Q: What does r2SCAN meta-GGA give for Ge substituting for Si at the NiSi(001)/Si(001) interface (0.56×10¹⁴ cm⁻²) (remark: an idealized interface; this method failed its lab check)?
A: The dopant-induced shift of the electron Schottky barrier is -0.01 eV.